First-principles data

HSE06+D3 gives Ca2PbBr6 (P-31m) a ρ of 4.071 g/cc, an average nearest-neighbor distance of 2.928 Å, an a-axis length of 7.505 Å, a unit-cell parameter c of 6.412 Å and an average nearest-neighbor distance at the 3-coordinate Br site of 2.954 Å. r2SCAN+rVV10 predicts that triclinic S<sub>6</sub>Sb<sub>2</sub>Tl<sub>2</sub>U (P-1, no. 2) has an E(VB) − E(VB−1) in the spin channel of the valence-band maximum of 0.04 eV. r2SCAN+U predicts that rhombohedral AlCr<sub>2</sub>GaO<sub>6</sub> (R3, no. 146) has a root-mean-square displacement of Ga along one axis at 0 K of 0.035 Å, a root-mean-square displacement of Al along one axis at 0 K of 0.042 Å, a root-mean-square displacement of Cr along one axis at 0 K of 0.034 Å and a root-mean-square displacement of O along one axis at 0 K of 0.049 Å. HSE06 gives hexagonal Cl<sub>4</sub>H<sub>2</sub>PrTb (P-6m2, no. 187) (remark: 4f levels left out) a theoretical minimum direct band gap of 5.09 eV. r2SCAN predicts that tetragonal Hf<sub>2</sub>Ni<sub>2</sub>Zn (P4/mbm, no. 127) (remark: metallic, and in good metals electrons carry most of the heat) has a bulk modulus divided by modulus of rigidity of 2.83, a longitudinal sound velocity of 4.40 km s⁻¹, a shear wave velocity of 2.16 km s⁻¹, an average sound velocity of 2.42 km s⁻¹, a Debye temp. of 289 K and a minimum phonon thermal conductivity of 0.78 W/(m K). r2SCAN gives hexagonal Al<sub>2</sub>CTi<sub>6</sub> (P-62m, no. 189) (in the Ti<sub>6</sub>Ga<sub>2</sub>C lattice) an electron-phonon resistivity at 300 K of 44.8 μΩ·cm. r2SCAN gives monoclinic AgBiF<sub>5</sub> (C2/c, no. 15) a net magnetic moment μ of 0.00 μB per atom. rVV10 predicts that orthorhombic C<sub>26</sub>H<sub>18</sub>N<sub>4</sub>Ni (Cmc2<sub>1</sub>, no. 36) (under 1.5 GPa pressure) (remark: doubtful: the cell isn't fully relaxed) has a hole eff. mass (directional harmonic avg.) of 4.097 m0. r2SCAN with HSE06 band edges predicts that Cu vacancy in CaCuN (P42/mmc) (in the growth that favours it most) has a formation energy E<sub>f</sub> of the defect with charge 0 for a Fermi level at the top of the valence band of 2.09 eV and a formation energy E<sub>f</sub> of the defect with charge -1 for a Fermi level at the top of the valence band of 2.17 eV. r2SCAN predicts that trigonal AlHfMn<sub>8</sub>Zr<sub>2</sub> (P3m1, no. 156) has an Al 3p electron count per atom (filled states) of 2.7 and a mean energy of the filled aluminum 3p states measured from the Fermi level of -3.02 eV. r2SCAN+rVV10 gives the tetragonal CuGaS<sub>2</sub>(110)/cubic GeTe(110) interface a work of separation per unit area of 0.400 J m⁻², a minimum distance across the interface d<sub>min</sub> of 2.50 Å and an interface dipole of 0.521 eV. r2SCAN predicts that monoclinic Cu<sub>2</sub>NiY<sub>8</sub> (C2/m, no. 12) has a volume of 25.8 Å³ per atom. r2SCAN with spin–orbit coupling gives monoclinic Ag<sub>2</sub>BaGeS<sub>2</sub>Se<sub>2</sub> (C2, no. 5) (remark: The undoped crystal's own electrons and holes change the coefficient by 10 μV/K or more up to 10¹⁸ per cm³ at 900 K, and the second set's often at heavier doping and lower temperature too. Those values hang on the gap, and on giving electrons and holes the same relaxation time. r2SCAN usually makes a gap too narrow. HSE06 gives these bands a gap of 1.29 eV) a conductivity-to-relaxation-time ratio (undoped, most conductive direction, 600 K) of 0.0024 ×10¹⁸ per Ω m s, a conductivity-to-relaxation-time ratio (undoped, most conductive direction, 900 K) of 0.053 ×10¹⁸ per Ω m s, an undoped σ/τ along the second-best conducting axis at 600 K of 0.0022 ×10¹⁸ per Ω m s, an undoped σ/τ along the second-best conducting axis at 900 K of 0.047 ×10¹⁸ per Ω m s, a smallest principal value of intrinsic σ/τ at 600 K of 0.0015 ×10¹⁸ per Ω m s and a smallest principal value of intrinsic σ/τ at 900 K of 0.032 ×10¹⁸ per Ω m s. r2SCAN gives YZn2Ge (P4/mmm) an abs. cross section per particle volume (small sphere in water, 400–700 nm) of 13 μm²/μm³ and an abs. cross section per particle volume (small sphere in water, 700–1350 nm) of 3.8 μm²/μm³. r2SCAN gives the (001) facet of tetragonal Bi<sub>2</sub>ClErO<sub>4</sub> (P4/mmm, no. 123) (outermost layer a half layer of Cl, subsurface Bi) (remark: 4f levels left out) an isotropic part of the surface stress tensor (positive for tension) of 0.1 N/m. a search for surface states (r2SCAN+rVV10) gives monoclinic Cd<sub>2</sub>HgTe<sub>3</sub> (Cc, no. 9) (remark: may differ on a face or cut of like energy) a theoretical in-gap extent of unoccupied surface states below the bulk CBM of 0.00 eV, a theoretical band gap narrowing due to occupied surface states of 0.00 eV and a theoretical total in-gap energy width of surface states of 0.00 eV.